Calculated properties

C14H11O4Rb (C2/c, No. 15) by r2SCAN+rVV10 → centre-to-centre layer separation in the crystal 14.22 angstrom, closest atomic contact between neighboring layers 2.26 angstrom
V3ICl7 (P3m1, No. 156) by r2SCAN+U+rVV10 → centre-to-centre layer separation in the crystal 6.10 angstrom, closest atomic contact between neighboring layers 3.63 angstrom
BaSr2Pt (Cmcm, No. 63) by r2SCAN+rVV10 → centre-to-centre layer separation in the crystal 7.22 angstrom, closest atomic contact between neighboring layers 4.45 angstrom
Mo2SBr2 (Cmcm, No. 63) by r2SCAN+rVV10 → centre-to-centre layer separation in the crystal 8.70 angstrom, closest atomic contact between neighboring layers 3.69 angstrom